Computed values

We ran r²SCAN+U on VNb3Ra4O12 in Im-3m, cubic and found that its calculated band gap Eg of the nonmetallic spin channel is 1.15 eV.
When ZrCoIrSn in F-43m is calculated with r2SCAN, the calculated band gap Eg of the nonmetallic spin channel is 1.04 eV.
When Sn3SrBa4O12 in Im-3m, cubic is calculated with r2SCAN, the calculated band gap Eg of the nonmetallic spin channel is 4.08 eV.
When LiMn5I12 in C2/m is calculated with r²SCAN+U+rVV10, the calculated band gap Eg of the nonmetallic spin channel is 3.07 eV.
We ran r2SCAN on Fe2MgCu3O8 in R-3m, rhombohedral and found that its calculated band gap Eg of the nonmetallic spin channel is 1.77 eV.
We ran r2SCAN on IrRb3Cs2O6 in C2/m, monoclinic and found that its calculated band gap Eg of the nonmetallic spin channel is 1.14 eV.
We ran r2SCAN on Pu2BaO4 in Fd-3m, cubic and found that its calculated band gap Eg of the nonmetallic spin channel is 4.06 eV.
When Zn3NpP3 in P63/mmc, hexagonal is calculated with r2SCAN, the calculated band gap Eg of the nonmetallic spin channel is 0.82 eV.